r2SCAN run on orthorhombic AlB₂N₃ [Imm2], at a pressure of 20 GPa finished: a-axis lattice constant = 2.665 Å, lattice constant b = 8.030 Å, cell parameter along the c axis = 3.842 Å, crystal density = 3.660 g/cm^3, mean nearest-neighbour (NN) spacing = 1.588 Å, shortest B nearest-neighbour distance = 1.544 Å
r2SCAN run on cubic CoMnSb [Fm3̄m], (100) surface, terminated by Sb over 4 Co finished: E_vac − EF = 4.5 eV
r2SCAN run on monoclinic Pd₅Se [C2/m] finished: unscreened Drude plasma energy = 4.16 eV, lowest of the three principal unscreened plasma energies = 3.59 eV, negative of the ratio of the real to the imaginary part of the permittivity at 633 nm = 0.38, solar absorptance of an opaque sample = 36 %, visible light transmittance of a 10 nm film = 23 %, hyperbolic bandwidth = 0.00 eV
r2SCAN+rVV10 run on rhombohedral Bi₂AsS [R3̄m] finished: shortest Bi–As bond length = 2.95 Å, shortest Bi–S bond length = 2.98 Å
r2SCAN run on Y2RhPt [Pmc21] finished: bandgap calculated with spin–orbit coupling (SOC) = 0.00 eV
r2SCAN with HSE06 band edges run on monoclinic Zn₇MgO₈ [Cm], F(O), 2a site at (0.78, 0, 0.67) (remark: further charges may be stable) finished: (1+/0) defect level above the top of the valence band = 2.77 eV, donor ionization energy (1+/0) = 0.04 eV
r2SCAN+rVV10 run on Ba2GaGeAs [P21/m] finished: bulk modulus = 27 GPa
MACE-MPA-0 (machine-learned potential) run on TaTiMn4B2 [Amm2], 1 + 1 superlattice finished: Debye characteristic temperature from elastic data = 543.0 K
HSE06+D3 run on Bi2SeS2 [R-3m] finished: calculated VBM–CBM gap = 1.4 eV
DD-RSH-CAM run on HfZrO4 [Cmmm], Cr on Zr's site finished: (1-/2-) defect level above the top of the valence band = 4.96 eV, (1-/2-) defect level below the bottom of the conduction band = 1.48 eV
HSE06 run on trigonal MoPbNaF₆ [P3̄1c] finished: calculated VBM–CBM gap = 3.8 eV
r2SCAN+rVV10 run on monoclinic AgKRbP [P2₁/m] finished: formation energy relative to the convex hull = 2 meV atom⁻¹, cohesive energy per atom = 2.54 eV/atom, crystal density = 3.78 g/cm^3
r2SCAN+rVV10 run on monoclinic Y₃LaTe₆ [P2₁/m] finished: valence-band separation Ev1 − Ev2 = 0.34 eV
r2SCAN+rVV10 run on monoclinic Ag₃TlLi₂Br₆ [C2/m] finished: formation energy relative to the convex hull = 55 meV atom⁻¹, cohesive energy per atom = 2.90 eV/atom, crystal density = 5.54 g/cm^3, SOC-corrected formation energy = -0.886 eV/atom
r2SCAN run on Li2BaSiO4 [P63cm] (remark: signs depend on the cell's orientation) finished: SHG coefficient d33 = -2.04 pm/V, SHG coefficient d31 = 0.52 pm/V
HSE06 run on Mg3LaHf2 [P4/mmm] (remark: doubtful: it relaxed to a cell whose proportions differ from the given one's by over 8%) finished: calculated VBM–CBM gap = 0.0 eV